{"compound": "orthorhombic BiMg2BaSb", "space_group": "Pnma", "method": "r2SCAN", "calculated lowest direct bandgap [eV]": 1.06}
{"compound": "tetragonal Al8Cu4Eu", "space_group": "I4/mmm", "method": "r2SCAN", "G [GPa]": 74.9, "Young's modulus E [GPa]": 182, "Poisson's coefficient ν": 0.22, "volumetric mass density [g/cc]": 5.23, "bulk modulus B [GPa]": 107, "universal elastic anisotropy index": 0.01}